{"formula": "ZnCuPd", "sg": "I4mm", "xc": "DFT (r2SCAN)", "mean Bader effective charge QB of Pd [e]": -0.42, "mean Bader effective charge QB of Cu [e]": 0.05, "mean Bader effective charge QB of Zn [e]": 0.37}
{"formula": "WTa15", "sg": "Pm-3m", "xc": "DFT (r2SCAN)", "mean Bader effective charge QB of Ta [e]": 0.06, "mean Bader effective charge QB of W [e]": -0.90}
{"formula": "BiAgTe2", "sg": "Pnma", "xc": "r²SCAN+rVV10", "mean Bader effective charge QB of Ag [e]": 0.19, "mean Bader effective charge QB of Bi [e]": 0.80, "mean Bader effective charge QB of Te [e]": -0.50}
{"formula": "C10H16BrN2S4Sb", "sg": "P-1", "xc": "r²SCAN+rVV10", "mean Bader effective charge QB of N [e]": -1.26, "mean Bader effective charge QB of H [e]": 0.04, "mean Bader effective charge QB of Sb [e]": 1.32, "mean Bader effective charge QB of C [e]": 0.18, "mean Bader effective charge QB of S [e]": -0.15, "mean Bader effective charge QB of Br [e]": -0.63}
{"formula": "CeBa2KF8", "sg": "I-4m2", "xc": "r²SCAN+U", "mean Bader effective charge QB of K [e]": 0.89, "mean Bader effective charge QB of Ba [e]": 1.72, "mean Bader effective charge QB of Ce [e]": 2.36, "mean Bader effective charge QB of F [e]": -0.84}
{"formula": "Sn4Rh4Ca3", "sg": "I-43m", "xc": "DFT (r2SCAN)", "mean Bader effective charge QB of Ca [e]": 1.42, "mean Bader effective charge QB of Rh [e]": -0.98, "mean Bader effective charge QB of Sn [e]": -0.08}
{"formula": "Au2Rh2Y5", "sg": "Cmce", "xc": "DFT (r2SCAN)", "mean Bader effective charge QB of Y [e]": 1.61, "mean Bader effective charge QB of Rh [e]": -2.08, "mean Bader effective charge QB of Au [e]": -1.96}
{"formula": "Zr6TiPd", "sg": "I4/mmm", "xc": "DFT (r2SCAN)", "mean Bader effective charge QB of Zr [e]": 0.30, "mean Bader effective charge QB of Ti [e]": 0.22, "mean Bader effective charge QB of Pd [e]": -2.01}
{"formula": "NpMg3N4", "sg": "I4/mmm", "xc": "DFT (r2SCAN)", "mean Bader effective charge QB of Mg [e]": 1.71, "mean Bader effective charge QB of Np [e]": 2.27, "mean Bader effective charge QB of N [e]": -1.85}
{"formula": "C13H18N2O4", "sg": "P-1", "xc": "r²SCAN+rVV10", "mean Bader effective charge QB of C [e]": 0.23, "mean Bader effective charge QB of H [e]": 0.27, "mean Bader effective charge QB of O [e]": -1.27, "mean Bader effective charge QB of N [e]": -1.37}
{"formula": "Ta4NbGe3", "sg": "I4/mcm", "xc": "DFT (r2SCAN)", "mean Bader effective charge QB of Ta [e]": 0.72, "mean Bader effective charge QB of Nb [e]": 0.68, "mean Bader effective charge QB of Ge [e]": -1.19}
{"formula": "AgTe2S", "sg": "Cm", "xc": "r²SCAN+rVV10", "mean Bader effective charge QB of Ag [e]": 0.29, "mean Bader effective charge QB of Te [e]": 0.17, "mean Bader effective charge QB of S [e]": -0.64}
{"formula": "ReDyCaH6", "sg": "F-43m", "xc": "DFT (r2SCAN)", "mean Bader effective charge QB of Ca [e]": 1.46, "mean Bader effective charge QB of Dy [e]": 1.83, "mean Bader effective charge QB of Re [e]": -0.01, "mean Bader effective charge QB of H [e]": -0.55}
{"formula": "V4GeC2Sb", "sg": "P-6m2", "xc": "DFT (r2SCAN)", "mean Bader effective charge QB of V [e]": 1.27, "mean Bader effective charge QB of Ge [e]": -0.80, "mean Bader effective charge QB of C [e]": -1.82, "mean Bader effective charge QB of Sb [e]": -0.65}
{"formula": "TiHfSi2", "sg": "P21/m", "xc": "DFT (r2SCAN)", "mean Bader effective charge QB of Hf [e]": 1.36, "mean Bader effective charge QB of Ti [e]": 1.26, "mean Bader effective charge QB of Si [e]": -1.31}
{"formula": "NiLuB4", "sg": "Pbam", "xc": "DFT (r2SCAN)", "mean Bader effective charge QB of Lu [e]": 1.76, "mean Bader effective charge QB of Ni [e]": 0.23, "mean Bader effective charge QB of B [e]": -0.50}
{"formula": "OsGd2LiO6", "sg": "P21/c", "xc": "DFT (r2SCAN)", "mean Bader effective charge QB of Li [e]": 0.90, "mean Bader effective charge QB of Gd [e]": 2.18, "mean Bader effective charge QB of Os [e]": 2.25, "mean Bader effective charge QB of O [e]": -1.25}
{"formula": "InAgF4", "sg": "P21/c", "xc": "DFT (r2SCAN)", "mean Bader effective charge QB of Ag [e]": 0.82, "mean Bader effective charge QB of In [e]": 2.20, "mean Bader effective charge QB of F [e]": -0.76}
{"formula": "Sn2SbTe", "sg": "I41/amd", "xc": "r²SCAN+rVV10", "mean Bader effective charge QB of Sn [e]": 0.52, "mean Bader effective charge QB of Sb [e]": -0.42, "mean Bader effective charge QB of Te [e]": -0.62}
{"formula": "Hf4Ti2Al3N3", "sg": "C2/c", "xc": "DFT (r2SCAN)", "mean Bader effective charge QB of Hf [e]": 1.44, "mean Bader effective charge QB of Ti [e]": 1.35, "mean Bader effective charge QB of Al [e]": -0.87, "mean Bader effective charge QB of N [e]": -1.95}
{"formula": "Mn2AcI8", "sg": "C2/m", "xc": "r²SCAN+U+rVV10", "mean Bader effective charge QB of Mn [e]": 1.15, "mean Bader effective charge QB of Ac [e]": 2.05, "mean Bader effective charge QB of I [e]": -0.54}
{"formula": "Ir4RuCr3", "sg": "Pmma", "xc": "DFT (r2SCAN)", "mean Bader effective charge QB of Cr [e]": 0.97, "mean Bader effective charge QB of Ru [e]": 0.07, "mean Bader effective charge QB of Ir [e]": -0.75}
{"formula": "RhRuMnV", "sg": "F-43m", "xc": "DFT (r2SCAN)", "mean Bader effective charge QB of V [e]": 1.20, "mean Bader effective charge QB of Mn [e]": 0.71, "mean Bader effective charge QB of Ru [e]": -0.89, "mean Bader effective charge QB of Rh [e]": -1.03}
{"formula": "Cu6As4S9", "sg": "P1", "xc": "DFT (r2SCAN)", "mean Bader effective charge QB of Cu [e]": 0.56, "mean Bader effective charge QB of As [e]": 0.74, "mean Bader effective charge QB of S [e]": -0.70}
{"formula": "YCsGeBr6", "sg": "P312", "xc": "r²SCAN+rVV10", "mean Bader effective charge QB of Cs [e]": 0.88, "mean Bader effective charge QB of Y [e]": 2.09, "mean Bader effective charge QB of Ge [e]": 1.04, "mean Bader effective charge QB of Br [e]": -0.67}
{"formula": "ZrY4Sb5", "sg": "I4/mmm", "xc": "r²SCAN+rVV10", "mean Bader effective charge QB of Y [e]": 1.71, "mean Bader effective charge QB of Zr [e]": 1.58, "mean Bader effective charge QB of Sb [e]": -1.69}
{"formula": "InMgLaSe3", "sg": "Cmcm", "xc": "r²SCAN+rVV10", "mean Bader effective charge QB of La [e]": 1.84, "mean Bader effective charge QB of Mg [e]": 1.63, "mean Bader effective charge QB of In [e]": 0.64, "mean Bader effective charge QB of Se [e]": -1.37}
{"formula": "InZn2V", "sg": "P4/mmm", "xc": "DFT (r2SCAN)", "mean Bader effective charge QB of V [e]": 0.79, "mean Bader effective charge QB of Zn [e]": -0.27, "mean Bader effective charge QB of In [e]": -0.25}
{"formula": "Sr2YPt4In3", "sg": "P-4m2", "xc": "DFT (r2SCAN)", "mean Bader effective charge QB of Sr [e]": 1.44, "mean Bader effective charge QB of Y [e]": 1.66, "mean Bader effective charge QB of Pt [e]": -1.41, "mean Bader effective charge QB of In [e]": 0.37}
{"formula": "IrOsGdSi2", "sg": "I-4m2", "xc": "DFT (r2SCAN)", "mean Bader effective charge QB of Gd [e]": 1.68, "mean Bader effective charge QB of Os [e]": -1.50, "mean Bader effective charge QB of Ir [e]": -1.68, "mean Bader effective charge QB of Si [e]": 0.75}
{"formula": "Al3InPt4Y2", "sg": "P-4m2", "xc": "DFT (r2SCAN)", "mean Bader effective charge QB of Y [e]": 1.84, "mean Bader effective charge QB of Pt [e]": -2.34, "mean Bader effective charge QB of In [e]": 0.29, "mean Bader effective charge QB of Al [e]": 1.80}
{"formula": "CoSn2F6·6H2O", "sg": "P-1", "xc": "r²SCAN+U+rVV10", "mean Bader effective charge QB of Co [e]": 1.48, "mean Bader effective charge QB of Sn [e]": 1.57, "mean Bader effective charge QB of O [e]": -1.27, "mean Bader effective charge QB of H [e]": 0.65, "mean Bader effective charge QB of F [e]": -0.79}